Calculated properties

Within HSE06+BSE, RhNa2O2F (P-3m1, #164) is found to have an energy of the lowest bright exciton of 2.901 eV.
Within HSE06+BSE, hexagonal strontium nickelate (P63/mmc, #194) is found to have an energy of the lowest bright exciton of 2.809 eV.
PtTe2O8 (C2/m, #12) was studied in HSE06+BSE, where its energy of the lowest bright exciton equals 2.653 eV.
Within G0W0+BSE, IrLiSi2O6 (R3, #146) is found to have an energy of the lowest bright exciton of 5.061 eV and a refractive index at 589 nm with excitons of 2.009.